Computed values

| Formula | Symmetry | Theory | Remark | Enthalpy of mixing ΔH_mix from the P6/mmm end members AlB2 and GaB2 [meV atom⁻¹] |
|---|---|---|---|---|
| ordered Al0.125Ga0.875B2 | P6/mmm | HSE | doubtful: it includes the strain energy of another functional's geometry | 5.493 |